DFT results

We ran PET-OMat-S (machine-learned potential) on Ti₂Fe₂Rh₂InAl in P4̄m2 and found that its volume of the conventional unit cell is 112.7 Å³ and its number of atoms in the cell is 8.
We ran r2SCAN+U on Ag₂MgCoF₆ in P2₁/c and found that its unit cell volume (Z = 2) is 244.8 Å³.
When NbWTe4 in Cm is calculated with r2SCAN+rVV10, the unit cell volume (12 atoms) is 316.3 Å³ and the volume per atom is 26.35 Å³.
When SiSe₃ in Cmcm is calculated with r2SCAN+rVV10, the unit cell volume (Z = 4) is 410.9 Å³.
We ran r2SCAN on Sr₂SnO₄ in P2₁/c and found that its unit-cell volume (Z = 4) is 462.7 Å³ and its volume per atom is 16.53 Å³.
When MnPuF₆ in Fm3̄m is calculated with r2SCAN+U, the unit cell volume is 607.7 Å³ and the number of formula units Z is 4.
We ran PBE on LiGaGe in F4̄3m and found that its cell volume is 219.5 Å³ and its number of formula units Z is 4.
When GaSe in P2₁/c is calculated with vdW-DF-cx, the conventional cell volume is 179.8 Å³ and the number of atoms in the cell is 8.
When Nb3Ru2Mo2 in R-3m is calculated with HISS, the unit-cell volume (hexagonal axes, Z = 3) is 327.3 Å³.
When YWN₃ in P2₁/m is calculated with PBEsol, the unit cell volume is 154.0 Å³ and the number of atoms in the cell is 10.
When Ba₄S₃Cl in Cmmm is calculated with r2SCAN, the volume of the unit cell is 522.1 Å³ and the number of atoms in the cell is 16.
When Mg₃CdSe₄ in R3̄m is calculated with r2SCAN, the unit cell volume (hexagonal axes, 24 atoms) is 507.7 Å³.
When AgBi₃ in R3̄m is calculated with r2SCAN+rVV10, the conventional cell volume (hexagonal axes) is 350.4 Å³ and the number of formula units Z is 3.
We ran PET-OMat-S (machine-learned potential) on Cd₄SeSTe₂ in P4/mmm and found that its unit cell volume is 206.1 Å³ and its number of atoms in the cell is 8.
We ran r2SCAN on Ta2CuBe3 in R-3m and found that its cell volume V (hexagonal axes, 18 atoms) is 214.7 Å³ and its volume per atom is 11.93 Å³.
We ran r2SCAN on Ti₂PbBi in P6̄m2 and found that its volume of the conventional unit cell is 282.0 Å³ and its number of atoms in the cell is 12.
We ran r2SCAN on Sc₆Bi₂SbSe₃ in C2/m and found that its volume of the conventional unit cell (Z = 2) is 559.9 Å³ and its volume per atom is 23.33 Å³.
When Ga₄GeAs₂Se in I4̄2m is calculated with r2SCAN, the conventional cell volume is 371.9 Å³ and the number of formula units Z is 2.
We ran r2SCAN+rVV10 on CuBi in Pmma and found that its cell volume (Z = 4) is 173.6 Å³.
We ran BEEF-vdW on BaSr₂Ag₃O₆ in C2/m and found that its unit cell volume (24 atoms) is 392.2 Å³.
When CsCrSe₂ in R3̄m is calculated with PBEsol, the unit cell volume (hexagonal axes, 12 atoms) is 301.7 Å³ and the volume per atom is 25.14 Å³.
We ran PBEsol on Sc₃Cu in Cmcm and found that its unit cell volume (16 atoms) is 325.7 Å³.
We ran PBE on ZrHf₂NbN₄ in Cmmm and found that its cell volume V is 183.5 Å³ and its number of formula units Z is 2.
When NbI2Br2 in C2/m is calculated with r2SCAN, the unit cell volume (Z = 4) is 701.6 Å³ and the volume per atom is 35.08 Å³.